First-principles data

We ran r2SCAN on Gd2ReO5 (I4/m) and found that its energy offset ΔE to the next same-spin valence band is 0.00 eV. When Ta2VS6 (C2/m) is calculated with r²SCAN+rVV10, the net magnetization is 0.00 μB per atom. We ran r²SCAN+rVV10 on a neutral Zn vacancy in Cd3ZnTe4 (cadmium zinc telluride) (P-43m) (Zn-rich limit) and found that its unrelaxed E_form is 2.92 eV and its variation of the total magnetic moment is 0.0 μ_B. We ran r²SCAN with HSE06 band edges on a F-on-O substitution in Hf3SnO8 (hafnium tin oxide) (P2) (2e site, x = 0.28, y = 0.21, z = 0.82, in the growth limit that most favours the defect) and found that its ΔE_f(q = +1) with the Fermi energy at the VBM is -3.05 eV and its ΔE_f(q = -1) with the Fermi energy at the VBM is 5.64 eV. When Mn4Se5S (C2/m) is calculated with HSE06, the calculated single-spin-channel band gap is 1.53 eV. We ran r²SCAN+D3(BJ)-ATM on BaSr2Cd2O5 (C2/m) (remark: doubtful: it includes the strain energy of another functional's geometry) and found that its heat of formation is -2.25 eV atom⁻¹. We ran r²SCAN+rVV10 on LiBaYTe3 (lithium barium yttrium telluride) (Cmcm) and found that its V/N is 32.0 Å3/atom. We ran r²SCAN+rVV10 on C3H3NOS2 (P2_1/c) and found that its Pugh ratio (K/G) is 1.97, its longitudinal wave speed c_L is 3.62 km s⁻¹, its transverse elastic wave velocity v_t is 1.99 km s⁻¹, its average sound speed v_avg is 2.22 km s⁻¹, its characteristic Debye temperature Θ is 282 K and its theoretical minimum κ_L is 0.77 W/(m·K). We ran r²SCAN+rVV10 on a-Zn28.8Sn14.2O57.1 (remark: a learned potential made the glass; this method failed its lab check; its conductivities tend to be low) and found that its κ_AF(600 K) is 0.916 W/(m·K). When CeBr2Cl2 (P2/c) is calculated with r²SCAN+rVV10, the bulk elastic modulus is 10 GPa. When ZnAs2O4 (P4_2/mbc) is calculated with r2SCAN, the bulk elastic modulus is 59 GPa. When a Ni-on-Zn substitution in intermetallic ZrTiZn4 (F-43m) (1/16 substitution) is calculated with r2SCAN, the substitution energy E_sub is 0.01 eV. We ran r²SCAN+U+rVV10 on AgNiF2 (R-3m) and found that its μ_0M is 0.39 T and its spin polarisation P(E_F) is -7 %. When RbTl2ScF6 (P21/c) is calculated with r2SCAN, the E(VB) − E(VB−1) is 0.00 eV. When SrS(100)/SnO2(100) is calculated with r²SCAN+rVV10 with HSE06 band edges, the E_v(SrS) - E_v(SnO2) is 2.46 eV and the E_c(SrS) - E_c(SnO2) is 3.03 eV. When intermetallic BaPt3Cu2 (P6/mmm) is calculated with r2SCAN, the electron–phonon coupling constant λ is 0.21, the relative contribution of the three lowest phonon branches to λ is 28 %, the superconducting transition temperature is 0.00 K, the anisotropic T_c is 0.00 K, the electronic heat capacity coefficient renormalised by electron-phonon coupling is 5.3 mJ/(K² mol of formula units) and the D(E_F) including both spins is 0.31 per eV per atom.